According to rev-vdW-DF2, GaSeH in P1, no. 1 has a unit cell volume (Z = 2) of 130.1 Å³.
At the r2SCAN meta-GGA level, ThOS in R-3m, no. 166 shows a unit cell volume (hexagonal axes) of 405.2 Å³, a number of atoms in the cell of 18 and a volume per atom of 22.51 Å³.
According to MACE-MPA-0 (machine-learned potential), FeNi in R-3m, no. 166 has a unit cell volume (hexagonal axes) of 68.58 Å³ and a number of atoms in the cell of 6.
At the HSE06 hybrid DFT level, Cr4BC in P4/mbm shows a unit cell volume (Z = 4) of 211.8 Å³ and a volume per atom of 8.823 Å³.
At the LAK level, Cs2CrO4 in Pnma, no. 62 shows a unit cell volume (Z = 4) of 596.1 Å³.
At the r2SCAN meta-GGA level, Ba2Al7Ge in P-4m2 shows a unit cell volume (10 atoms) of 236.3 Å³.
According to r²SCAN+rVV10, Sc3Ni5Cu7Cd3 in P63mc has a unit cell volume of 982.1 Å³ and a number of atoms in the cell of 72.
At the r2SCAN meta-GGA level, Ge2BiSbTe5 in P1 shows a unit cell volume (Z = 1) of 299.7 Å³ and a volume per atom of 33.30 Å³.
According to vdW-DF2, Se in Pm-3m, no. 221 has a unit cell volume of 25.73 Å³ and a number of atoms in the cell of 1.
According to r2SCAN meta-GGA, Sc2Hf3ZrC4N2 in Pmma has a unit cell volume (24 atoms) of 294.5 Å³.
At the r2SCAN meta-GGA level, LiGe2As3 in Imm2 shows a unit cell volume of 276.2 Å³ and a number of formula units Z of 2.
At the SevenNet-l3i5 (machine-learned potential) level, Hf3Pd in P4/mmm shows a unit cell volume of 80.64 Å³ and a number of atoms in the cell of 4.
At the rigid-ion Morse (force field) level, Ruddlesden-Popper Sr2SnO4 in I4/mmm shows a unit cell volume of 210.4 Å³, a number of atoms in the cell of 14 and a volume per atom of 15.03 Å³.
At the MACE-MPA-0 (machine-learned potential) level, Nb2VAu2 in I4/mmm, no. 139 shows a unit cell volume of 171.4 Å³, a number of formula units Z of 2 and a volume per atom of 17.14 Å³.
According to r²SCAN+rVV10, hexagonal BaZrSe3 in P6_3/mmc, no. 194 has a unit cell volume of 283.7 Å³, a number of formula units Z of 2 and a volume per atom of 28.37 Å³.
At the r2SCAN meta-GGA level, Ba2CaB2Se6 in C2/m, no. 12 shows a unit cell volume of 610.0 Å³, a number of atoms in the cell of 22 and a volume per atom of 27.73 Å³.